Simulation summary

Within r²SCAN, BaLa₃Y₂ScHfO₁₂ (P1, #1) is found to have a conventional cell volume of 292.6 Å³, a number of atoms in the cell of 20 and a volume per atom of 14.63 Å³.
Within r²SCAN+D3(BJ), VSe₂ (R3m, #160) is found to have a conventional cell volume (hexagonal axes) of 182.6 Å³ and a number of atoms in the cell of 9.
Within r²SCAN+D4, Zr₂PCl₂ (P3̄m1, #164) is found to have a conventional cell volume of 108.8 Å³, a number of atoms in the cell of 5 and a volume per atom of 21.76 Å³.
Within r²SCAN, SrV2Al20 (Fd-3m) is found to have a conventional cell volume of 3047 Å³ and a number of formula units Z of 8.
Within SCAN+rVV10, ZrMo2O8 (P-3m1) (remark: doubtful: it relaxed to a cell whose proportions differ from the given one's by over 8%) is found to have a conventional cell volume (Z = 1) of 168.2 Å³.
tetragonal CHN (I4mm) was studied in rVV10 (remark: doubtful: two programs disagree under rVV10), where its conventional cell volume (Z = 2) equals 75.96 Å³.
KAlSeCl₂ (Ima2, #46) was studied in r²SCAN, where its conventional cell volume equals 599.4 Å³ and its number of atoms in the cell equals 20.
Within r²SCAN+U, VMoF₆ (R3̄, #148) is found to have a conventional cell volume (hexagonal axes) of 316.6 Å³ and a number of atoms in the cell of 24.
TiGeSi (F222, #22) was studied in PBE, where its conventional cell volume equals 363.9 Å³ and its number of formula units Z equals 8.
In3Al2N5 (Cm) was studied in PET-OMat-S+D3(BJ) (machine-learned potential), where its conventional cell volume equals 267.4 Å³ and its number of formula units Z equals 2.
Within HSE06, LiBe(CO₃)F (R3, #146) is found to have a conventional cell volume (hexagonal axes) of 250.7 Å³ and a number of formula units Z of 3.
Within PBEsol, Y₂RuNi₃ (R3̄m, #166) is found to have a conventional cell volume (hexagonal axes) of 276.0 Å³ and a number of formula units Z of 3.
Within r²SCAN, WNbZrSnS₈ (P1̄, #2) is found to have a conventional cell volume of 269.8 Å³, a number of atoms in the cell of 12 and a volume per atom of 22.48 Å³.
InBAs₂ (P3m1, #156) was studied in LDA, where its conventional cell volume (4 atoms) equals 79.25 Å³ and its volume per atom equals 19.81 Å³.
Within r²SCAN, Li₅PdCuSi₂ (P3m1, #156) is found to have a conventional cell volume (Z = 1) of 123.8 Å³.
Within PET-OMat-S (machine-learned potential), V₂Co (I4/mcm, #140) is found to have a conventional cell volume (Z = 4) of 152.1 Å³ and a volume per atom of 12.68 Å³.